{"formula": "Cs3CdH5", "sg": "I4/mcm", "xc": "r2SCAN+D4", "softest optical mode frequency at q = 0 (negative if unstable) [1/cm]": 29.74, "average electronic part of the relative permittivity": 3.130, "directionally averaged long-wavelength refractive index": 1.769, "birefringence Δn (n_e − n_o)": 0.026}
{"formula": "tetragonal Zr-Ta-Sn compound ZrTaSn", "sg": "I4/mmm", "xc": "r2SCAN meta-GGA", "bulk modulus B [GPa]": 138}
{"formula": "orthorhombic Sc-Ir-Pt-Ga compound ScIrPtGa", "sg": "Pmmm", "xc": "r2SCAN meta-GGA", "Ga quadrupolar coupling magnitude [MHz]": 10.6, "maximum gallium nuclear quadrupole resonance (NQR) frequency [MHz]": 5.63}
{"formula": "orthorhombic Mg-Rh-Sn compound Mg6Rh5Sn", "sg": "Immm", "xc": "r2SCAN meta-GGA", "ε_2 at 3 eV excluding the intraband (Drude) term": 8.0, "ε_2 at 5 eV excluding the intraband (Drude) term": 5.9}
{"formula": "KB3O5", "sg": "P21/c", "observed": "K2B6O10 (phase not stated): formation enthalpy -1107.4 kcal/mol (polycrystal, 298 K, solution calorimetry)", "xc": "BEEF-vdW", "ΔH_f [eV atom⁻¹]": -2.4}
{"formula": "rhombohedral EuSiF6", "sg": "R-3m", "xc": "r2SCAN meta-GGA", "hull distance [meV atom⁻¹]": 0.0, "E_coh per atom [eV atom⁻¹]": 5.26, "density [g/cc]": 5.21}
{"formula": "O-terminated diamond(110) with a PdSn overlayer", "xc": "r2SCAN meta-GGA", "interfacial energy [J/m^2]": 1.60}
{"formula": "hexagonal Y-Mg-Al compound YMg2Al6", "sg": "P6/mmm", "xc": "r2SCAN meta-GGA", "Y 4d electron count per atom (filled states)": 2.5, "occupied Y 4d band center relative to the Fermi level [eV]": -2.21, "Al 3p electron count per atom (filled states)": 2.4, "occupied Al 3p band center relative to the Fermi level [eV]": -3.24}
{"formula": "orthorhombic Ca-Mg compound CaMg5", "sg": "Cmmm", "xc": "r2SCAN meta-GGA", "hyperbolic bandwidth [eV]": 0.00, "average imaginary part of the interband relative permittivity (800–2500 nm)": 42}
{"formula": "NaCuO2", "sg": "C2/m", "case": "temperature: 300", "xc": "r2SCAN+U", "lattice thermal conductivity along the most conductive direction at 300 K (BTE, r2SCAN+U) [W m⁻¹ K⁻¹]": 41.11, "directionally averaged isotopically pure lattice thermal conductivity κ_lat at 300 K from the Boltzmann transport equation with r²SCAN+U [W m⁻¹ K⁻¹]": 19.16, "4-phonon to total scattering rate ratio τ_4ph⁻¹/τ_tot⁻¹ for heat-carrying modes (phonon BTE, r2SCAN+U, 300 K) [%]": 13.6, "phonon mean free path at 50% cumulative lattice thermal conductivity at 300 K (BTE, r2SCAN+U) [nm]": 25.8, "lattice thermal conductivity along the a axis at 300 K from the Boltzmann transport equation with r2SCAN+U [W m⁻¹ K⁻¹]": 6.07, "κ_lat,b (300 K, BTE, r²SCAN+U) [W m⁻¹ K⁻¹]": 41.11}
{"formula": "tetragonal calcium copper phosphide CaCu4P3", "sg": "P4/mmm", "xc": "r2SCAN meta-GGA", "Ca 3d contribution to N(E_F) in states per eV per Ca atom": 0.11, "Cu 3d contribution to N(E_F) in states per eV per Cu atom": 0.16, "P 3p contribution to N(E_F) in states per eV per P atom": 0.40}
{"formula": "cubic ZrRu(100) deposited on tetragonal Zr3GeO8(001)", "xc": "r2SCAN+rVV10", "remark": "this method failed a lab check: work of separation", "work of separation W_sep [J/m^2]": 2.43}
{"formula": "rock-salt MgO", "case": "complex of nitrogen at the oxygen position and gallium at the magnesium position", "xc": "HSE06 hybrid DFT", "remark": "Ga_Mg–N_O(+4) may not be converged", "metastable transition level ε(4+/3+) measured from the VBM [eV]": 0.46, "metastable transition level ε(4+/3+) measured down from the CBM [eV]": 6.08}
{"formula": "tetragonal manganese iron silicide MnFeSi2", "sg": "P4/mmm", "xc": "r2SCAN + SOC", "orbital contribution to the Fe magnetic moment with spins oriented along the c axis [Bohr magnetons]": -0.003, "Fe orbital moment for magnetization along the a axis [Bohr magnetons]": -0.003}
{"formula": "orthorhombic In3SbTe2", "sg": "Immm", "xc": "PBEsol + SOC", "superconducting gap Δ [meV]": 0.033, "London penetration length [nm]": 40, "coherence length ξ [nm]": 5100, "electronic specific heat coefficient γ including electron-phonon enhancement [mJ/(K² mol of formula units)]": 5.9, "sum of the spin-up and spin-down DOS at the Fermi energy [per eV per atom]": 0.30, "unscreened plasma energy ħω_pl [eV]": 5.9}
{"formula": "monoclinic cesium rubidium tin phosphide CsRb4SnP3", "sg": "P21/c", "xc": "Boltzmann equation in r2SCAN+rVV10", "off-diagonal share of the phonon thermal conductivity at 300 K (r2SCAN including dispersion interactions) [%]": 41, "max-to-min anisotropy ratio of the phonon thermal conductivity at 300 K from r²SCAN BTE calculations": 1.11, "minimum principal component of κ_ph(300 K) from the BTE at the r²SCAN level [W m⁻¹ K⁻¹]": 0.36, "mode-averaged phonon linewidth normalized by frequency at 300 K in r2SCAN with van der Waals corrections [%]": 4.5, "isotropic average of the lattice thermal conductivity tensor at 300 K (Boltzmann transport, r2SCAN meta-GGA) [W m⁻¹ K⁻¹]": 0.38}
{"formula": "hexagonal yttrium rhodium arsenide YRhAs", "sg": "P-62m", "xc": "r2SCAN meta-GGA", "resistivity–mean free path product along the worst axis [×10⁻¹⁶ Ω m²]": 26.7}
{"formula": "Pd9CuAg2", "sg": "P4/mmm", "xc": "r2SCAN meta-GGA", "EFG V_zz (Cu) [×10²¹ V/m²]": -0.30, "(V_xx − V_yy)/V_zz at the Cu site": 0.00, "Cu quadrupolar coupling magnitude [MHz]": 1.57, "maximum copper nuclear quadrupole resonance (NQR) frequency [MHz]": 0.785, "EFG V_zz (Ag) [×10²¹ V/m²]": 0.19, "(V_xx − V_yy)/V_zz at the Ag site": 0.00}
{"formula": "tetragonal strontium chromium oxide Sr3CrO5", "sg": "I4/mcm", "xc": "r2SCAN+U", "effective mass of electrons [m0]": 2.80}
{"formula": "cubic strontium lanthanum iron oxide Sr3LaFe4O12", "sg": "Im-3m", "xc": "HSE06 hybrid DFT", "largest sphere-integrated Fe moment magnitude [Bohr magnetons]": 3.66}
{"formula": "a-Si0.9Zr0.1O2 on top of 4H-SiC", "xc": "r2SCAN meta-GGA", "remark": "a learned potential made the glass", "gate insulator density ρ_ins [g/cc]": 2.468, "electronic contribution to the insulator's dielectric constant": 2.275}
{"formula": "rhombohedral In2Al3AsBi4", "sg": "R3m", "case": "constrained to the In2Al3AsSb4 lattice", "xc": "r2SCAN meta-GGA", "remark": "without LO-TO splitting", "top zone-centre optical mode [1/cm]": 325}
{"formula": "triclinic copper zinc tungsten oxide CuZnW2O8", "sg": "P1", "xc": "r2SCAN meta-GGA", "valence-band separation E_v1 − E_v2 within the VBM spin channel [eV]": 0.35}
{"formula": "orthorhombic Ni-Rh-Ir compound NiRh2Ir", "sg": "Pmmm", "xc": "r2SCAN meta-GGA", "volume per atom [Å3/atom]": 13}
{"formula": "orthorhombic cesium indium tin chloride CsIn2Sn2Cl7", "sg": "Imm2", "xc": "r2SCAN+rVV10", "ΔH_f [eV atom⁻¹]": -1.3}
{"formula": "stannite-type Cu2HgGeTe4", "xc": "r2SCAN meta-GGA", "Λ_50 at 300 K (phonon BTE, r2SCAN) [nm]": 86.9, "four-phonon scattering fraction for heat-carrying modes at 300 K from the Boltzmann transport equation with r2SCAN [%]": 21.0}
{"formula": "orthorhombic In2Ga2N3As", "sg": "Pmm2", "xc": "r2SCAN meta-GGA", "softest optical mode frequency at q = 0 (negative if unstable) [1/cm]": 63.38}
{"formula": "tetragonal Pd-Al-Sn compound Pd14AlSn", "sg": "P4/mmm", "xc": "r2SCAN meta-GGA", "G [GPa]": 45, "Young's modulus [GPa]": 126}
{"formula": "Ti3Sn", "sg": "Cmcm", "xc": "r2SCAN meta-GGA", "ΔH_f [eV atom⁻¹]": -0.3}
{"formula": "monoclinic scandium vanadium oxide ScVO4", "sg": "P2/c", "xc": "r2SCAN meta-GGA", "elastic modulus c44 [GPa]": 46.4, "elastic modulus c55 [GPa]": 81.7, "elastic modulus c66 [GPa]": 26.8, "elastic modulus c15 [GPa]": 14.4, "elastic modulus c25 [GPa]": -36.9, "elastic modulus c35 [GPa]": -12.6}
{"formula": "Th3Al2", "sg": "P4/mbm", "xc": "r2SCAN meta-GGA", "R(450 nm) [%]": 72, "R(550 nm) [%]": 69, "R(633 nm) [%]": 69, "R(650 nm) [%]": 69}
{"formula": "orthorhombic Li3AlF6", "xc": "r2SCAN meta-GGA", "remark": "signs depend on the cell's orientation", "piezoelectric stress coefficient e15 [C/m2]": 0.03, "piezoelectric stress coefficient e24 [C/m2]": -0.19, "piezoelectric stress coefficient e31 [C/m2]": -0.07, "piezoelectric stress coefficient e32 [C/m2]": -0.16, "piezoelectric stress coefficient e33 [C/m2]": -0.01}